Calculated properties

Crystal & Symmetry & Functional & Remark & Total magnetic moment [μB per formula unit] \\
\hline
Ba7SrBi4Al4O24 & P-43m, #215 & r2SCAN meta-GGA & - & 0.00 \\
CsTmO2 & R-3m, #166 & DFT (PBEsol) & other calculations of this phase find no net moment & 2.0 \\
Rb3Na2GaF9 & P-3m1, #164 & r2SCAN meta-GGA & - & 1.00 \\
La2FeO4 & Cmce & r2SCAN meta-GGA & - & 0.00 \\
Ba3AsTe & Fddd, #70 & r2SCAN meta-GGA & - & 0.96 \\
SiH3I & Cmc21, #36 & r2SCAN+D4 & - & 0.00 \\
Ni2CuZn & C2/m, #12 & DFT (PBEsol) & - & 0.08 \\
CrSi2O2N3 & Imm2, #44 & r2SCAN+rVV10 & - & 0.00 \\
MgNiAs & Pnma, #62 & r2SCAN meta-GGA & - & 0.00 \\
VSnS3Se & Pm, #6 & r2SCAN+rVV10 & another spin order may be lower & 1.00 \\
CsCuHfS3 & Cmcm & r2SCAN meta-GGA & - & 0.00 \\
Li2GeCl6 & R-3 & r2SCAN meta-GGA & - & 0.00 \\